| Compound | Space group | System | Method | Result | experiment |
|---|---|---|---|---|---|
| monoclinic IrRhTi₄ | C2/m | - | r²SCAN | interband contribution to ε2 at 3 eV 16; interband contribution to ε2 at 5 eV 12 | - |
| ilmenite-type ZnGeO3 | R-3 | - | r²SCAN | a-axis length 4.966 Å; length of lattice vector c 13.85 Å; crystallographic density Dx 6.264 g/cm³; average nearest-neighbor distance 1.896 Å; shortest O nearest-neighbour distance 1.871 Å; longest O bond length in the first coordination shell 1.993 Å | a = 4.957, c = 13.86 Å (ilmenite type, high-pressure phase) |
| BaAg2Ge2 | I4/mmm | - | r²SCAN | barium 5p occupation number per atom 6.0; band center ε_5p − EF of occupied Ba states -13.31 eV; silver 4d occupation number per atom 9.8; band center ε_4d − EF of occupied Ag states -4.86 eV; germanium 4s occupation number per atom 1.6; band center ε_4s − EF of occupied Ge states -8.34 eV | - |
| trigonal CeNa₂F₆ | P321 | - | r²SCAN | E_f -3.60 eV atom⁻¹ | - |
| orthorhombic NiSc₃N | Cmcm | - | r²SCAN | intraband plasma frequency 2.55 eV; root mean square (RMS) electron velocity on the Fermi surface 2.54 ×10⁵ m/s; ρλ 20.3 ×10⁻¹⁶ Ω m²; ωp,min 1.85 eV; plasma frequency along the direction where it is highest 3.21 eV; product of resistivity and electron mean free path along the most favourable axis 13.1 ×10⁻¹⁶ Ω m² | - |
| monoclinic Cr₂MnSe₆ (40-1) | C2/m | Se-terminated, with Se, Mn, Se and Cr beneath and, on the other side, Se-terminated, with Se, Cr, Se and Cr beneath | r²SCAN+rVV10 | avg. surface energy γs 0.47 J m-2; half the trace of the mean surface stress tensor (tensile positive) 0.6 N/m | - |
| trigonal PtLiCsBr₆ | P312 | - | r²SCAN+rVV10 | average net Bader charge per Cs atom 0.87 e; average net Bader charge per Li atom 0.90 e; average net Bader charge per Pt atom 0.70 e; average net Bader charge per Br atom -0.41 e | - |
| LaY2Ni | Pnma | - | r²SCAN | g(EF) 0.66 per eV per atom | - |